Calculated properties

With DFT (r2SCAN), we obtain for AsGeRu2Sr in I4mm, #107 a cell volume of 192.1 Å³ and a number of formula units Z of 2.